Task: estimate the r2SCAN+rVV10 result for InSbTe3 (P2_1/m) (elements: metals).
Answer: minimum anti-site pair energy -0.05 eV

Q: What does DFT (r2SCAN) give for Cu2InAlSeS3 (P1)?
A: The minimum anti-site pair energy is 0.05 eV.